DFT results

DFT-r2SCAN gives osmium-189 Mössbauer spectra of orthorhombic Co₂PaOsO₈ in Cmmm an isomer shift against a source of ¹⁸⁹Ir (Os) of -1.19 mm/s.
DFT-r2SCAN predicts that osmium-189 Mössbauer spectra of trigonal TlFeOsO₆ in P312 has an isomer shift against a source of ¹⁸⁹Ir (Os) of -0.99 mm/s.